* tetragonal Sc$_{3}$Rh$_{5}$Si$_{2}$ (space group P4/mbm): r²SCAN (remark: metallic, and in good metals electrons carry most of the heat) Pugh's ductility index (B/G) 1.99, longitudinal speed of sound 6.14 km/s, v$_{t}$ 3.37 km/s, average sound velocity 3.75 km/s, Debye temperature θ$_{D}$ 448 K, minimum lattice contribution to the thermal conductivity 1.1 W m⁻¹ K⁻¹
* tetragonal Pd$_{2}$Zn$_{2}$In (space group P4/mbm): r²SCAN (remark: metallic, and in good metals electrons carry most of the heat) Pugh's ductility index (B/G) 3.57, longitudinal speed of sound 4.16 km/s, v$_{t}$ 1.88 km/s, average sound velocity 2.12 km/s, Debye temperature θ$_{D}$ 250 K, minimum lattice contribution to the thermal conductivity 0.69 W m⁻¹ K⁻¹